Simulation summary

r²SCAN+rVV10 gives Ba2Au3InBi4 [No. 115] a density of states at the Fermi energy including spin-orbit interaction of 0.25 per eV per atom.
r2SCAN meta-GGA predicts that FePdPt [C2/c] has a density of states at the Fermi energy including spin-orbit interaction of 0.50 per eV per atom.
r2SCAN meta-GGA predicts that Mg8Ga2Sn [C2/m] has a density of states at the Fermi energy including spin-orbit interaction of 0.28 per eV per atom.
r²SCAN+rVV10 gives NiTeS [No. 156] a density of states at the Fermi energy including spin-orbit interaction of 0.40 per eV per atom.
r2SCAN meta-GGA gives Sr3Pt2 [No. 148] a density of states at the Fermi energy including spin-orbit interaction of 0.42 per eV per atom.
r2SCAN meta-GGA gives Ti3TaC2As2 [P3m1] a density of states at the Fermi energy including spin-orbit interaction of 0.48 per eV per atom.
r2SCAN meta-GGA gives Pd2PtAl [Fmmm] a density of states at the Fermi energy including spin-orbit interaction of 0.55 per eV per atom.
r2SCAN meta-GGA gives CeYBiO2 [No. 107] a density of states at the Fermi energy including spin-orbit interaction of 0.49 per eV per atom.
r2SCAN meta-GGA predicts that W2Co [No. 140] has a density of states at the Fermi energy including spin-orbit interaction of 0.86 per eV per atom and a SOC-corrected cohesive energy of 6.49 eV atom⁻¹.
r2SCAN meta-GGA gives HfVCr [No. 74] a density of states at the Fermi energy including spin-orbit interaction of 1.37 per eV per atom and a SOC-corrected cohesive energy of 4.69 eV atom⁻¹.
r2SCAN meta-GGA gives Ni7SnP2 [No. 139] a density of states at the Fermi energy including spin-orbit interaction of 0.58 per eV per atom.
r2SCAN meta-GGA gives CrNiSb2 [P-3m1] a density of states at the Fermi energy including spin-orbit interaction of 0.45 per eV per atom.
r2SCAN meta-GGA gives HfCrCo [No. 74] a density of states at the Fermi energy including spin-orbit interaction of 0.69 per eV per atom and a SOC-corrected cohesive energy of 4.82 eV atom⁻¹.
r2SCAN meta-GGA predicts that Sr2Pt4In3Ga [No. 115] has a density of states at the Fermi energy including spin-orbit interaction of 0.45 per eV per atom.
r²SCAN+rVV10 gives Sr6Sb2AsSe [No. 14] a density of states at the Fermi energy including spin-orbit interaction of 0.21 per eV per atom.
r2SCAN meta-GGA gives VRh2Ir [Ama2] a density of states at the Fermi energy including spin-orbit interaction of 0.49 per eV per atom and a SOC-corrected cohesive energy of 5.86 eV atom⁻¹.